First-principles data

NiP on GaP(110) by DFT-r2SCAN -> interface energy 1.22 J/m²
L21 Ni₂VAl by DFT-r2SCAN -> rms displacement along one axis at 298 K (Ni) 0.116 Å, rms displacement along one axis at 298 K (V) 0.073 Å, rms displacement along one axis at 298 K (Al) 0.087 Å
Sr3CoTi2O9 (P-3m1) by r²SCAN+U -> rms displacement at 298 K (Sr, c) 0.076 Å, rms displacement at 298 K (Sr, perpendicular to c) 0.076 Å, rms displacement at 298 K (Co, c) 0.048 Å, rms displacement at 298 K (Co, perpendicular to c) 0.048 Å, rms displacement at 298 K (Ti, c) 0.060 Å, rms displacement at 298 K (Ti, perpendicular to c) 0.061 Å
ordered In₀.₂₅Al₀.₇₅P (P4̄3m), Al(2p3/2) photoemission peak by DFT-HSE06 -> binding energy from the valence band top 72.46 eV
rhombohedral LaAlO₃, Cl hopping between interstitial positions, 1- charge state by RPA+ on HSE06's orbitals (remark: The lowest form's or the saddle's largest moves, in the smaller cell and then in HSE06, add up to over 0.8 Å, so HSE06's value is less sure; this method missed its lab check) -> migration barrier (in all three dimensions) 1.04 eV
RhPtZn (Pm) by DFT-r2SCAN -> reflectance (450 nm) 59 %, reflectance (550 nm) 66 %, reflectance (633 nm) 70 %, reflectance (650 nm) 71 %
Ag₂Hg₂P₂Se₇S (P1) by DFT-PBEsol -> longitudinal speed of sound in a polycrystal 3.001 km/s, transverse speed of sound in a polycrystal 1.617 km/s, elastic Debye temperature 186.9 K
MgScZr2N4 (Imma) by DFT-r2SCAN -> elastic constant (C11) 413 GPa, elastic constant (C12) 90.9 GPa, elastic constant (C13) 126 GPa, elastic constant (C22) 451 GPa, elastic constant (C23) 116 GPa, elastic constant (C33) 404 GPa
Fm-3m LuN(100) on R3m Ga3PO7(11-20) by r²SCAN+rVV10 with HSE06 band edges -> valence offset (film less substrate) 3.34 eV, conduction offset (film less substrate) -1.06 eV
Mg15Ag (P-6m2) by DFT-r2SCAN -> unscreened plasma energy of free electrons 6.00 eV, least unscreened plasma energy over polarisations 5.89 eV, lowest plasmon 10.76 eV, plasmonic quality −ε1/ε2 at 633 nm 3.3, sunlight absorbed by an opaque piece 12 %, daylight through a 10 nm film 23 %
CrF₃ (R3̄c), 300 K by r²SCAN+U -> frequency below which heat is carried (50%) 94 cm-1, frequency below which heat is carried (90%) 309 cm-1
SrCaO4 (P2/c) by DFT-HSE06 -> theoretical smallest direct gap 5.233 eV
MnRh4Al5 (P4/mmm) by DFT-r2SCAN -> log moment slope with log volume 1.79, hydrostatic bulk modulus 174 GPa
TiV₂Re₃ (P4/mmm) by DFT-r2SCAN -> mean Bader charge (Ti) 1.37 e, mean Bader charge (V) 1.05 e, mean Bader charge (Re) -1.16 e
WSeS (P3̄m1) by r²SCAN+rVV10 -> layer spacing in the crystal 6.41 Å, shortest contact between layers 3.62 Å
Ni₂Ta₈O₁₅ (C2/c) by DFT-r2SCAN -> shear modulus 93 GPa, Young's modulus 243 GPa
Tl₃La₂USe₆ (C2/m) by r²SCAN+rVV10 -> volume 31.2 Å³ per atom
ThZnAsN (R3̄m) by DFT-r2SCAN -> distance to the next valence band 0.00 eV
MgIn₂SiN₄ (I4̄2m), biaxial ε_∥ = +2.4%, (001) plane by DFT-PBEsol -> volume 13.1 Å³ per atom
ZrN (P6₃/mmc) by DFT-r2SCAN -> interband ε2 (3 eV) 5.9, interband ε2 (5 eV) 7.2
FeCo₅Ge₂ (I4/mmm) by MACE-MPA-0 (machine-learned potential) -> volume 11.7 Å³ per atom
Y₂CoIr₂Rh (C2/m) by DFT-r2SCAN -> theoretical band gap 0.00 eV
RbO₂ (Immm) by DFT-r2SCAN -> mean Bader basin volume (Rb) 25.4 Å³, mean Bader basin volume (O) 16.8 Å³
Ru₄NiAu (P4/mmm) by MACE-MPA-0 (machine-learned potential) (remark: without LO-TO splitting) -> highest zone-center phonon 205 cm⁻¹
LaYPd₆ (P4/mmm) by DFT-r2SCAN -> theoretical band gap 0.00 eV
GeS₂ (P4₂/nmc) by DFT (LDA) -> hole mass (harmonic mean over directions) 0.972 m_e
Al₃P₂As (P4̄m2) by DFT-r2SCAN (remark: without LO-TO splitting) -> highest zone-center phonon 475 cm⁻¹
AlB2-type TaB₂ by optB88-vdW -> density of states within about 0.4 eV of the Fermi level 0.346 states/eV per atom
SnPbGe₂ (Pmc2₁), biaxial ε_∥ = -0.8%, (001) plane by DFT-r2SCAN -> lattice constant a 4.357 Å, lattice constant b 7.558 Å, lattice constant c 7.256 Å, density 6.549 g/cm³, mean distance to the nearest neighbour 2.661 Å, shortest distance from Sn to its first shell of neighbours 2.641 Å
NaCaHgSb (F-43m) by r²SCAN+rVV10 -> elastic constant (C11) 75.1 GPa, elastic constant (C12) 16.6 GPa, elastic constant (C44) 21.7 GPa
Ge₂AsTe₄ (C2/m) by r²SCAN+rVV10 -> states at Fermi level with spin-orbit coupling 0.33 per eV per atom
Mg₃Zn₂Sn (P4/mmm), (110) surface, slab thickness = 7.0 Å by r²SCAN+SOC (remark: doubtful: it includes the strain energy of another functional's geometry) -> surface energy 0.66 J/m²